Computed values

- Bi4Pt3Te2 (space group P31m): r2SCAN+rVV10 shear elastic modulus 20 GPa, E-modulus 54 GPa